DFT results

1. Hf2Se8TiZr (C2/m, monoclinic), 2D sheet, 3-layer slab: r2SCAN+D3(BJ) cleaving energy 0.44 J/m²
2. ditungsten nitride (P63/mmc, hexagonal): DFT (PBEsol) volume 12.0 Å³ per atom
3. InMg2O6Ta (R3, rhombohedral): DFT (r2SCAN) (remark: signs depend on the cell's orientation) piezoelectric charge constant (d11) -1.7 pC/N, piezoelectric charge constant (d14) 2.8 pC/N, piezoelectric charge constant (d15) 7.8 pC/N, piezoelectric charge constant (d22) 2.4 pC/N, piezoelectric charge constant (d31) -0.5 pC/N, piezoelectric charge constant (d33) -0.5 pC/N
4. InSc2Se (R3m, rhombohedral): PET-OMAD-S (machine-learned potential) elastic modulus C44 48.08 GPa, ν_VRH 0.278, longitudinal acoustic velocity (polycrystalline average) 4.747 km s⁻¹, polycrystalline transverse sound velocity 2.634 km s⁻¹, elastic Debye temperature θD 312.9 K
5. Mg5Rh4Ag (P4/mmm): DFT (r2SCAN) CIE L* 84, a* (CIELAB colour) -1, colour coordinate b* 6, chroma (C*ab) 6
6. BrFN2Ti2 (P4mm, tetragonal): r2SCAN+rVV10 formation energy -2.03 eV atom⁻¹
7. C2CaCdO6 (R-3, rhombohedral), using the CaMgC2O6 cell parameters: DFT (r2SCAN) computed energy band gap 4.81 eV
8. GaAl2As3 (Cc), at 300 K: DFT (r2SCAN) force from third-order IFCs as % of that from second-order IFCs at classical thermal displacements 16, percentage contribution of four-phonon processes to the scattering of heat-carrying phonons 9
9. AlGaO3 (Pna21, orthorhombic), Ga vacancy (V_Ga), site 4a: 0.18 0.84 0.19: hybrid DFT (HSE06) (2-/-) thermodynamic transition level above the valence band edge 1.66 eV, (2-/-) thermodynamic transition level below the conduction band edge 3.63 eV, (3-/2-) thermodynamic transition level above the valence band edge 2.43 eV, (3-/2-) thermodynamic transition level below the conduction band edge 2.85 eV
10. GeSi2Sn3 (Imm2, orthorhombic): DFT (PBEsol) lowest optical phonon frequency at Γ (imaginary shown as negative) 43.80 cm-1
11. titanium dioxide-II, Cr substituting for Ti (Cr_Ti): r2SCAN with HSE06 band edges (+/2+) thermodynamic transition level above the valence band edge 1.43 eV, (+/2+) thermodynamic transition level below the conduction band edge 2.76 eV, (0/+) thermodynamic transition level above the valence band edge 1.57 eV, (0/+) thermodynamic transition level below the conduction band edge 2.62 eV, (-/0) thermodynamic transition level above the valence band edge 1.90 eV, (-/0) thermodynamic transition level below the conduction band edge 2.29 eV
12. trigonal MgCl2(0001)/tetragonal HgCdTe2(112) [zincblende (110)] junction, lattice match 2: r2SCAN+rVV10 interface separation energy 0.132 J/m², shortest film–substrate distance 3.63 Å, potential step due to the interface dipole -0.0354 eV
13. Si2Te (Cmcm, orthorhombic), valence-band holes: HSE06 + spin-orbit coupling S (900 K, doping 1e+18 cm⁻³) -20 μV/K, S (900 K, doping 1e+20 cm⁻³) 109 μV/K, S (900 K, doping 1e+21 cm⁻³) 64 μV/K
14. SiAsSe (Pnna), holes: HSE06 + spin-orbit coupling S (300 K, doping 1e+18 cm⁻³) 651 μV/K, S (300 K, doping 1e+19 cm⁻³) 453 μV/K, S (300 K, doping 1e+20 cm⁻³) 258 μV/K, S (300 K, doping 1e+21 cm⁻³) 90 μV/K
15. GeIn2Zr5 (I4/mmm, tetragonal): DFT (PBEsol) formation energy -0.42 eV atom⁻¹
16. Al2HfZn (P4/mmm, tetragonal): DFT (PBEsol) volume 16.2 Å³ per atom
17. IrSi on 3C-SiC(110): DFT (r2SCAN) interfacial energy γ 1.65 J/m²
18. gallium nitride, Ca–S complex (Ca_Ga–S_N): DFT (r2SCAN) (0/+) thermodynamic transition level above the valence band edge -0.04 eV
19. AsCrO6Sn (P42nm, tetragonal): r2SCAN+U highest spin moment in any atom-centred sphere 2.43 μ_B, stabilization energy of the best altermagnetic state over the best competing magnetic state -1.9 meV per magnetic atom
20. RbS2Yb (R-3m, rhombohedral): r2SCAN+rVV10 plasma energy 0.71 eV, rms electron group velocity at EF 1.06 ×10⁵ m/s, ρ0λ product 146 ×10⁻¹⁶ Ω m², plasma frequency along the direction where it is lowest 0.25 eV, maximum plasma frequency 0.85 eV, ρ0λ along the best axis 105 ×10⁻¹⁶ Ω m²
21. wolframite-type ScTaO4 (P2/c): the RPA on formation and cohesion (on r2SCAN's orbitals) cohesive energy in the random-phase approximation 7.09 eV atom⁻¹, formation energy E_f at the RPA level -3.45 eV atom⁻¹
22. Co3Hf2Zn2 (C2/m, monoclinic): DFT (r2SCAN) Hf-site μ_spin magnitude (incl. SOC) 0.17 μ_B, Co-site μ_spin magnitude (incl. SOC) 1.37 μ_B, total spin magnetic moment with spin-orbit coupling 3.09 μB per formula unit
23. Ba2CuO3 (Immm, orthorhombic): Boltzmann equation in the hybrid HSE06 (remark: without scattering by spins) HSE06 Boltzmann-transport lattice thermal conductivity anisotropy (highest/lowest direction) at 300 K 1.26, smallest eigenvalue of κ_lat (HSE06, phonon BTE, T = 300 K) 4.76 W/(m K), average lattice thermal conductivity at 300 K from the Boltzmann transport equation (HSE06) 5.25 W/(m K)
24. eringaite (calcium scandium silicate): PBEsol, at the ground state's structure predicted Ce³⁺ 5d level position below the host CBM 0.88 eV
25. NaGeAsSe3 (P21/m): r2SCAN+rVV10 shifted to the HSE06 gap long-wavelength refractive index 3.59, ion-clamped dielectric constant 12.9, n at 589 nm 4.50, long-wavelength birefringence 0.781, birefringence Δn at 589 nm 1.604, direct absorption edge (α = 1 μm⁻¹) 1.43 eV
26. ScAlTe3 (Ama2): r2SCAN+rVV10 (remark: has imaginary modes) largest imaginary phonon frequency -10 cm-1, ω_max 361 cm-1, zone-center wavenumber νLO of the highest longitudinal mode 361 cm-1
27. CdSeTe4Zn4 (Imm2, orthorhombic), Cd vacancy (V_Cd): DD-RSH-CAM (2-/-) thermodynamic transition level above the valence band edge 0.81 eV, (2-/-) thermodynamic transition level below the conduction band edge 1.68 eV
28. ilmenite silver antimonate (R-3, rhombohedral): DFT (r2SCAN) formation energy -1.13 eV atom⁻¹
29. Cs2Te3 (Cmc21), -1% uniaxial strain along [100]: DFT (r2SCAN) computed energy band gap 0.79 eV
30. Ir3Ni (R-3m, rhombohedral): DFT (r2SCAN) optical absorption per unit volume of a small spherical particle in water between 400 and 700 nm 8.3 μm²/μm³, optical absorption per unit volume of a small spherical particle in water between 700 and 1350 nm 1.8 μm²/μm³
31. CaSc2Ga6 (Immm): DFT (r2SCAN) bare Drude plasma energy 2.19 eV, lowest principal unscreened plasma frequency 1.71 eV, lowest plasmon excitation energy 13.96 eV, αs (opaque sample) 48 %, luminous transmittance of a 10 nm thick film 15 %, hyperbolic window width 0.14 eV
32. Sc2CoP (P21/m): DFT (r2SCAN) density of states at the Fermi energy 0.33 per eV per atom